{"compound": "C2 Si1 Ti2 W1", "space_group": "P3m1", "method": "PET-MAD-S 1.6 (machine-learned potential)", "elastic constant C44 [GPa]": 161.0, "Poisson's ratio (Hill average)": 0.248, "longitudinal speed of sound in a polycrystal [km/s]": 6.705, "transverse speed of sound in a polycrystal [km/s]": 3.884, "elastic Debye temperature [K]": 560.6}